First-principles data

| compound | space group | functional | upper edge divided by lower edge of the lowest-frequency gap in the r2SCAN phonon spectrum (set to 1 without a gap) | zero-point energy EZP from r2SCAN phonons [meV atom⁻¹] | harmonic vibrational entropy at 298 K from r2SCAN [J/(mol K)] |
|---|---|---|---|---|---|
| Rb2HfSi3O9 | P63/m | r²SCAN, harmonic | 1.06 | 81.3 | 309 |